Simulation summary

RbSbSiO5 (space group Pna21) by r2SCAN, an upper bound -> ferroelectric double-well depth 5.2 meV atom⁻¹, polarization switching barrier 5.2 meV atom⁻¹